First-principles data

* triclinic TlCoFe₂Br₈ (thallium cobalt iron bromide) in #1: r²SCAN+U+rVV10 shifted to the HSE06 gap computed blueshift of the absorption onset from the bandgap 0.24 eV, threshold energy for direct absorption of 10 per micrometer 2.65 eV, direct absorption coefficient at 589 nm 0.32 per μm, limiting efficiency of a 0.5-micrometre-thick solar cell based on the direct absorption spectrum 17.8 %
* monoclinic CuPSe₄ in #15: r²SCAN+rVV10 shifted to the HSE06 gap computed blueshift of the absorption onset from the bandgap 0.12 eV, threshold energy for direct absorption of 10 per micrometer 1.61 eV, direct absorption coefficient at 589 nm 33 per μm, limiting efficiency of a 0.5-micrometre-thick solar cell based on the direct absorption spectrum 29.7 %
* rhombohedral CsPaP₂ (cesium protactinium phosphide) in #166: r²SCAN+rVV10 shifted to the HSE06 gap computed blueshift of the absorption onset from the bandgap 0.09 eV, threshold energy for direct absorption of 10 per micrometer 2.22 eV, direct absorption coefficient at 589 nm 2.9 per μm, limiting efficiency of a 0.5-micrometre-thick solar cell based on the direct absorption spectrum 19.9 %
* monoclinic NaMo₃O₈ (sodium molybdenum oxide) in #12: r²SCAN+U shifted to the HSE06 gap computed blueshift of the absorption onset from the bandgap 0.29 eV, threshold energy for direct absorption of 10 per micrometer 2.72 eV, direct absorption coefficient at 589 nm 0.00 per μm, limiting efficiency of a 0.5-micrometre-thick solar cell based on the direct absorption spectrum 9.9 %
* monoclinic AgGaOS in #14: r²SCAN shifted to the HSE06 gap computed blueshift of the absorption onset from the bandgap 0.44 eV, threshold energy for direct absorption of 10 per micrometer 3.31 eV, direct absorption coefficient at 589 nm 0.098 per μm, limiting efficiency of a 0.5-micrometre-thick solar cell based on the direct absorption spectrum 13.2 %
* rhombohedral Rb₂AgInCl₆ (rubidium silver indium chloride) in #148: r²SCAN+rVV10 shifted to the HSE06 gap computed blueshift of the absorption onset from the bandgap 0.62 eV, threshold energy for direct absorption of 10 per micrometer 4.28 eV, direct absorption coefficient at 589 nm 0.00 per μm, limiting efficiency of a 0.5-micrometre-thick solar cell based on the direct absorption spectrum 3.5 %
* monoclinic CsNp₂Cl₆ (cesium neptunium chloride) in #12: r²SCAN+rVV10 shifted to the HSE06 gap computed blueshift of the absorption onset from the bandgap 0.12 eV, threshold energy for direct absorption of 10 per micrometer 1.89 eV, direct absorption coefficient at 589 nm 1.8 per μm, limiting efficiency of a 0.5-micrometre-thick solar cell based on the direct absorption spectrum 24.5 %
* orthorhombic Li₄Ca₂ThAs₄ (lithium calcium thorium arsenide) in #71: r²SCAN shifted to the HSE06 gap computed blueshift of the absorption onset from the bandgap 0.40 eV, threshold energy for direct absorption of 10 per micrometer 2.10 eV, direct absorption coefficient at 589 nm 10 per μm, limiting efficiency of a 0.5-micrometre-thick solar cell based on the direct absorption spectrum 14.1 %
* Ac3Cu2RhO9 in C2/m: r²SCAN shifted to the HSE06 gap computed blueshift of the absorption onset from the bandgap 0.03 eV, threshold energy for direct absorption of 10 per micrometer 1.28 eV, direct absorption coefficient at 589 nm 61 per μm, limiting efficiency of a 0.5-micrometre-thick solar cell based on the direct absorption spectrum 32.2 %
* triclinic Cu₂PtBr₅ (copper platinum bromide) in #1: r²SCAN+rVV10 shifted to the HSE06 gap computed blueshift of the absorption onset from the bandgap 0.11 eV, threshold energy for direct absorption of 10 per micrometer 0.96 eV, limiting efficiency of a 0.5-micrometre-thick solar cell based on the direct absorption spectrum 26.1 %
* orthorhombic LiSm₂MnS₅ (lithium samarium manganese sulfide) in #36: r²SCAN shifted to the HSE06 gap (remark: 4f levels left out) computed blueshift of the absorption onset from the bandgap 0.06 eV, threshold energy for direct absorption of 10 per micrometer 1.62 eV, direct absorption coefficient at 589 nm 10 per μm, limiting efficiency of a 0.5-micrometre-thick solar cell based on the direct absorption spectrum 30.0 %
* rhombohedral VHTeSe in #160: r²SCAN+rVV10 shifted to the HSE06 gap computed blueshift of the absorption onset from the bandgap 0.61 eV, threshold energy for direct absorption of 10 per micrometer 1.95 eV, direct absorption coefficient at 589 nm 24 per μm, limiting efficiency of a 0.5-micrometre-thick solar cell based on the direct absorption spectrum 15.8 %
* FeGe4P4 in P1: r²SCAN shifted to the HSE06 gap computed blueshift of the absorption onset from the bandgap 0.27 eV, threshold energy for direct absorption of 10 per micrometer 2.47 eV, direct absorption coefficient at 589 nm 3.3 per μm, limiting efficiency of a 0.5-micrometre-thick solar cell based on the direct absorption spectrum 20.2 %
* Li3YU2Te6 in C2/m: r²SCAN+rVV10 shifted to the HSE06 gap computed blueshift of the absorption onset from the bandgap 0.04 eV, threshold energy for direct absorption of 10 per micrometer 1.30 eV, direct absorption coefficient at 589 nm 16 per μm, limiting efficiency of a 0.5-micrometre-thick solar cell based on the direct absorption spectrum 29.7 %
* rhombohedral NiSc₇Cl₁₂ (nickel scandium chloride) in #148: r²SCAN shifted to the HSE06 gap computed blueshift of the absorption onset from the bandgap 0.13 eV, threshold energy for direct absorption of 10 per micrometer 1.10 eV, direct absorption coefficient at 589 nm 24 per μm, limiting efficiency of a 0.5-micrometre-thick solar cell based on the direct absorption spectrum 27.0 %
* orthorhombic BaLaAgS₃ (barium lanthanum silver sulfide) in #62: r²SCAN+rVV10 shifted to the HSE06 gap computed blueshift of the absorption onset from the bandgap 0.50 eV, threshold energy for direct absorption of 10 per micrometer 3.89 eV, direct absorption coefficient at 589 nm 0.00 per μm, limiting efficiency of a 0.5-micrometre-thick solar cell based on the direct absorption spectrum 3.0 %
* monoclinic Cu₂ZnSiTeSe₃ in #8: r²SCAN shifted to the HSE06 gap computed blueshift of the absorption onset from the bandgap 0.14 eV, threshold energy for direct absorption of 10 per micrometer 2.47 eV, direct absorption coefficient at 589 nm 5.8 per μm, limiting efficiency of a 0.5-micrometre-thick solar cell based on the direct absorption spectrum 28.9 %
* monoclinic Rb₂LaBiSe₄ (rubidium lanthanum bismuth selenide) in #10: r²SCAN shifted to the HSE06 gap + spin-orbit coupling computed blueshift of the absorption onset from the bandgap 0.17 eV, threshold energy for direct absorption of 10 per micrometer 2.45 eV, direct absorption coefficient at 589 nm 1.1 per μm, limiting efficiency of a 0.5-micrometre-thick solar cell based on the direct absorption spectrum 18.8 %
* rhombohedral Li₂TeI₆ in #148: r²SCAN+rVV10 shifted to the HSE06 gap computed blueshift of the absorption onset from the bandgap 0.02 eV, threshold energy for direct absorption of 10 per micrometer 2.62 eV, direct absorption coefficient at 589 nm 0.00 per μm, limiting efficiency of a 0.5-micrometre-thick solar cell based on the direct absorption spectrum 10.7 %
* tetragonal EuCuTeF in #129: r²SCAN shifted to the HSE06 gap computed blueshift of the absorption onset from the bandgap 0.22 eV, threshold energy for direct absorption of 10 per micrometer 2.78 eV, direct absorption coefficient at 589 nm 0.00 per μm, limiting efficiency of a 0.5-micrometre-thick solar cell based on the direct absorption spectrum 12.5 %
* tetragonal K₃PaSe₈ (potassium protactinium selenide) in #121: r²SCAN+rVV10 shifted to the HSE06 gap computed blueshift of the absorption onset from the bandgap 0.12 eV, threshold energy for direct absorption of 10 per micrometer 2.38 eV, direct absorption coefficient at 589 nm 0.00 per μm, limiting efficiency of a 0.5-micrometre-thick solar cell based on the direct absorption spectrum 17.2 %
* Ba2CaWN4 in Pmmn: r²SCAN shifted to the HSE06 gap computed blueshift of the absorption onset from the bandgap 0.89 eV, threshold energy for direct absorption of 10 per micrometer 3.88 eV, direct absorption coefficient at 589 nm 0.00 per μm, limiting efficiency of a 0.5-micrometre-thick solar cell based on the direct absorption spectrum 4.0 %
* KBiGeTe3 in P3m1: r²SCAN+rVV10 shifted to the HSE06 gap computed blueshift of the absorption onset from the bandgap 0.24 eV, threshold energy for direct absorption of 10 per micrometer 1.76 eV, direct absorption coefficient at 589 nm 33 per μm, limiting efficiency of a 0.5-micrometre-thick solar cell based on the direct absorption spectrum 24.2 %
* monoclinic Na₃CrV₂Se₆ (sodium chromium vanadium selenide) in #12: r²SCAN shifted to the HSE06 gap computed blueshift of the absorption onset from the bandgap 0.06 eV, threshold energy for direct absorption of 10 per micrometer 1.23 eV, direct absorption coefficient at 589 nm 8.0 per μm, limiting efficiency of a 0.5-micrometre-thick solar cell based on the direct absorption spectrum 31.8 %